Computed values

r²SCAN predicts that La₂NiIr₃ [R-3m] has an asymmetry parameter η of the La EFG tensor of 0.00, an electric field gradient Vzz at Ni of -1.50 ×10²¹ V/m² and an asymmetry parameter η of the Ni EFG tensor of 0.00. r²SCAN+rVV10 with HSE06 band edges predicts that WTeSe on PtSe2 has a conduction band offset (WTeSe relative to PtSe₂) of 0.165 eV.